Rb₃MnBr₇ [P4/mbm, #127] was studied in r2SCAN+U+rVV10, where its electric field gradient (EFG) V_zz at manganese nuclei equals -1.52 ×10²¹ V/m², its quadrupole asymmetry parameter for manganese equals 0.24, its Mn quadrupolar coupling constant C_Q (absolute value) equals 12.2 MHz and its max. NQR freq. (Mn) equals 3.60 MHz.
Within r2SCAN+rVV10, Tl₂AgNbSe₄ [Fddd, #70] is found to have an electron occupation of the 4p subshell per selenium atom of 4.4 and a selenium 4p band centre (filled states only, valence band top at zero) of -2.07 eV.
Within r2SCAN, Sc2PtSi3 [Fmmm] is found to have an avg. Bader charge (Sc) of 1.63 e, an avg. Bader charge (Pt) of -2.48 e and an avg. Bader charge (Si) of -0.26 e.
Within r2SCAN, ZrPtIn [F4̄3m, #216] is found to have a ρ of 10.10 g/cc, a mean nearest-neighbour (NN) spacing of 2.777 Å, a cell length a of 6.414 Å and an average distance from the In site to its 4 nearest neighbors of 2.777 Å.
Holes in SrBi2F8 [C2/m] was studied in r2SCAN + SOC, where its S (900 K, doping 1e+18 cm⁻³) equals 760 μV K⁻¹, its S (900 K, doping 1e+19 cm⁻³) equals 562 μV K⁻¹, its S (900 K, doping 1e+20 cm⁻³) equals 364 μV K⁻¹ and its S (900 K, doping 1e+21 cm⁻³) equals 171 μV K⁻¹.
GaAlTe2 [P-6m2] (at 300 K) was studied in r2SCAN+rVV10, where its median free path of the heat carriers equals 96 nm, its median group speed of heat-conducting phonon modes equals 1.8 km/s and its median lifetime of heat-carrying phonons equals 44 ps.
A gold atom occupying a molybdenum lattice site (AuMo) in A15 Mo₃Ir (1 out of 24) was studied in HSE06 (remark: doubtful: it includes the strain energy of another functional's geometry), where its substitutional energy equals 0.53 eV.
Within r2SCAN, Sr₄RhO₆ [R3̄c, #167] is found to have an average atomic basin volume of strontium from Bader analysis of 16.5 Å^3, an average atomic basin volume of rhodium from Bader analysis of 10.8 Å^3 and an average atomic basin volume of oxygen from Bader analysis of 14.2 Å^3.
MgFeCrO₄ [Imma, #74] (temp. 600 K) was studied in r2SCAN+U, where its upper cut-off frequency enclosing 50% of the integrated spectral thermal conductivity κ(ω) equals 85 cm^-1 and its upper cut-off frequency enclosing 90% of the integrated spectral thermal conductivity κ(ω) equals 206 cm^-1.
the CsK₂At₃ (101̄0) surface [P3̄m1, #164] (13.5 Å thin film) was studied in LDA (remark: doubtful: it includes the strain energy of another functional's geometry), where its surface energy γ equals 0.27 J/m2.
Within r2SCAN+rVV10, monoclinic SrNb₂O₆(010) deposited on cubic CsPbCl₃(110) is found to have a work of separation of 0.702 J/m2, a minimum atom–atom distance between film and substrate of 2.56 Å and an interface dipole of -0.168 eV.
Al₂NP [Pmm2, #25] was studied in PBEsol, where its bulk modulus B equals 100 GPa.